{"formula": "CrB-type scandium monosilicide", "xc": "r2SCAN with the coupling to phonons", "Sommerfeld coefficient γ (r2SCAN, SOC-corrected where applicable) [mJ/(mol K²)]": 2.86}
{"formula": "AgRhMg2", "sg": "P4/mmm, tetragonal", "xc": "r2SCAN with the coupling to phonons", "Sommerfeld coefficient γ (r2SCAN, SOC-corrected where applicable) [mJ/(mol K²)]": 3.33}
{"formula": "EuGe2-type strontium digermanide", "xc": "r2SCAN with the coupling to phonons", "Sommerfeld coefficient γ (r2SCAN, SOC-corrected where applicable) [mJ/(mol K²)]": 0.77}
{"formula": "Al2Mo3Si4", "sg": "C222, orthorhombic", "case": "spin-orbit: if heavy", "xc": "r2SCAN with the coupling to phonons", "Sommerfeld coefficient γ (r2SCAN, SOC-corrected where applicable) [mJ/(mol K²)]": 14.45}
{"formula": "InZnPt6", "sg": "P4/mmm, tetragonal", "xc": "Eliashberg theory (on r2SCAN's linear response, with PBEsol's spin-orbit correction)", "Sommerfeld coefficient γ (r2SCAN, SOC-corrected where applicable) [mJ/(mol K²)]": 26.00, "anisotropic Eliashberg Tc with the r2SCAN functional (incl. SOC correction, if any) [K]": 1.4, "dimensionless e-ph coupling constant": 0.55, "T_c (isotropic Migdal–Eliashberg) [K]": 1.2, "defect-free London length λ_L [nm]": 57, "r2SCAN superconducting coherence length in the clean limit, including any spin-orbit correction [nm]": 248}
{"formula": "Sc3Ni2In3", "sg": "P-62m", "xc": "r2SCAN with the coupling to phonons", "Sommerfeld coefficient γ (r2SCAN, SOC-corrected where applicable) [mJ/(mol K²)]": 14.52}
{"formula": "Be6Ni", "sg": "R-3, rhombohedral", "case": "spin-orbit: if heavy", "xc": "r2SCAN with the coupling to phonons", "Sommerfeld coefficient γ (r2SCAN, SOC-corrected where applicable) [mJ/(mol K²)]": 6.23}